Simulation summary

[HSE06+BSE] HP1-SiS2 in #14: lowest direct exciton binding energy = 0.788 eV, EX (lowest bright state) = 3.921 eV, n_BSE(589 nm) = 2.260
[r2SCAN and HSE06] YCuF6 in R-3: maximum polar-mode LO frequency ωLO = 616 cm^-1
[DFT (r2SCAN)] tetragonal Mn(BH4)2 in #142: manganese 3d occupation number per atom = 5.3, mean energy of the filled manganese 3d states measured from the valence band edge = -1.59 eV, boron 2p occupation number per atom = 2.8, mean energy of the filled boron 2p states measured from the valence band edge = -2.65 eV, hydrogen 1s occupation number per atom = 1.0, mean energy of the filled hydrogen 1s states measured from the valence band edge = -3.89 eV
[DFT (r2SCAN)] orthorhombic MoCrRuPt in #47: elastic constant C11 = 350 GPa, elastic constant C12 = 203 GPa, elastic constant C13 = 180 GPa, elastic constant C22 = 413 GPa, elastic constant C23 = 156 GPa, elastic constant C33 = 335 GPa
[r2SCAN+rVV10] Cs4NdPm3Se8 in R-3m: formation energy = -2.03 eV atom⁻¹
[DFT (r2SCAN)] tetragonal Nb4Ru4CN3 in #107: theoretical VBM–CBM gap = 0.00 eV
[DFT (r2SCAN)] β-Si3N4, C atom occupying a Si lattice site next to a Ge atom occupying a Si lattice site: binding energy (energy released on pairing) for C_Si[+] + Ge_Si[0] -> (C_Si–Ge_Si)[+] = 0.26 eV, binding energy (energy released on pairing) for C_Si[0] + Ge_Si[0] -> (C_Si–Ge_Si)[0] = 0.15 eV, binding energy (energy released on pairing) for C_Si[-] + Ge_Si[0] -> (C_Si–Ge_Si)[-] = 0.34 eV, binding energy (energy released on pairing) for C_Si[2-] + Ge_Si[0] -> (C_Si–Ge_Si)[2-] = 0.37 eV
[DFT (r2SCAN)] orthorhombic Hf3Ga3Al in #63: plasma frequency ωp = 3.59 eV, RMS Fermi velocity = 4.46 ×10⁵ m/s, λ × ρ0 = 17.7 ×10⁻¹⁶ Ω m², lowest Drude plasma frequency = 3.42 eV, largest principal plasma frequency = 3.67 eV, ρ0λ along the best axis = 16.4 ×10⁻¹⁶ Ω m²
[r2SCAN+SOC] cubic CuPF6 in #225: spin-orbit-induced spin splitting in the valence band = 0.00 meV, linear-in-k valence-band spin-splitting parameter = 0.00 eV Å, energy separation of the spin-split conduction bands = 0.00 meV, spin-splitting parameter α of the conduction band = 0.00 eV Å
[r2SCAN+rVV10] trigonal RbLaZnBr6 in #163: ΔE(VB1–VB2) = 0.00 eV
[DFT (r2SCAN)] trigonal Sr4Mg3Zn5P8(01-11) in #156: surface energy σ = 0.75 J m⁻²
[HSEsol] cubic Cs16Ag7In8GaCl48 in #225: volume = 28.3 Å³ per atom
[DFT (r2SCAN)] monoclinic Ag2Zn in #15: unscreened plasma energy of the conduction electrons = 8.22 eV, lowest bare plasma energy over all polarisations = 7.87 eV, −ε′/ε″ (633 nm) = 3.4, absorptance averaged over the solar spectrum in the opaque limit = 14 %, visible transmittance T_vis at a film thickness of 10 nm = 36 %, width of the hyperbolic region = 0.00 eV
[DFT (r2SCAN)] LaPt3Ga4 in P4/mmm, (001) surface, ending in La over Pt and, on the other side, ending in Pt over 2 Ga: mean surface excess energy per unit area = 1.41 J m⁻², mean direction-averaged surface stress (tensile positive) = 0.2 N/m
[DFT (r2SCAN)] trigonal Ca2Mg(CO3)3 in #159: formation energy = -2.35 eV atom⁻¹
[r2SCAN shifted to the HSE06 gap] BaCuCr2O8 in P-1: n(0) = 2.11, optical permittivity ε_opt = 4.47, n(589 nm) = 2.18, static electronic birefringence = 0.111, refractive-index anisotropy at 589 nm = 0.130, Abbe value = 21